Calculated properties

Calculations on free carriers (electrons) in monoclinic double perovskite Sr₂CaMoO₆ with HSE06 + spin-orbit coupling yield a thermopower S with 1e+18 carriers/cm³ at 900 K of -759 μV/K, a thermopower S with 1e+19 carriers/cm³ at 900 K of -561 μV/K, a thermopower S with 1e+20 carriers/cm³ at 900 K of -364 μV/K and a thermopower S with 1e+21 carriers/cm³ at 900 K of -176 μV/K.

With DFT (r2SCAN), we obtain for Sc₁₀In₃Sb₃ (P6̄2m, no. 189) an average QTAIM charge of Sc of 1.29 e, an average QTAIM charge of In of -2.22 e and an average QTAIM charge of Sb of -2.06 e.

Calculations on LaPdPb (P-62m) with DFT (r2SCAN) yield a Drude plasma frequency in the a direction of 1.8 eV and a Drude plasma energy ħω_p in the c direction of 2.8 eV.

With DFT (r2SCAN), we obtain for La₃Pd₆Zn₂ (Im3̄m, no. 229) a Pd–Zn nearest-neighbor distance of 2.66 Å and a La–Pd nearest-neighbor distance of 3.01 Å.

With r2SCAN+rVV10, we obtain for Ba₂ZrSe₄ (I4/mmm, no. 139) (remark: has imaginary modes) a min. phonon freq. (imag. as negative) of -32 cm^-1, a high-frequency edge of the phonon DOS of 307 cm^-1 and a maximum longitudinal phonon frequency at the Gamma point of 307 cm^-1.

With r2SCAN+rVV10, we obtain for P-3m1 HfSe2(0001) on I-42d CuGaS2(101) a W_sep of 0.243 J/m2, a shortest interfacial contact distance of 2.52 Å and a dipole-induced potential shift at the interface of -0.0965 eV.

With DFT (r2SCAN), we obtain for Pb₂Hg₂ZnSe₅ (I4̄m2, no. 119) an enthalpy of formation of -0.38 eV/atom.

With r2SCAN+rVV10, we obtain for Y₈CoPd₇Sb₈ (F4̄3m, no. 216) a rigidity modulus of 48 GPa and a Young's modulus of elasticity of 125 GPa.

Calculations on largely disordered Mg3Ti on amorphous HfSiO4 with 4.5 O/nm² between them with DFT (r2SCAN) (remark: a learned potential made the glass) yield a work function of the metal surface exposed by separating the interface of 3.586 eV.

Calculations on Zr₀.₅₁La₀.₂₆Ti₀.₁₂Si₀.₁₁O₁.₈₇ glass with r2SCAN+rVV10 (remark: a learned potential made the glass; this method failed its lab check; its conductivities tend to be low) yield a thermal conductivity at 600 K from Allen-Feldman theory of 0.961 W/m·K.

With HSE12, we obtain for FePdSb (P4/nmm, no. 129) (udud magnetic order) an electronic DOS in a window of about ±0.4 eV centered on the Fermi energy of 0.279 states/eV per atom and a largest atomic spin magnetic moment of 3.298 μB.

With r2SCAN+rVV10 with HSE06 band edges, we obtain for tetragonal BaWO₄(101) on a ferroelectric orthorhombic ZrO₂(100) substrate a band offset VBM(film) − VBM(substrate) of -0.222 eV and a band offset CBM(film) − CBM(substrate) of 0.493 eV.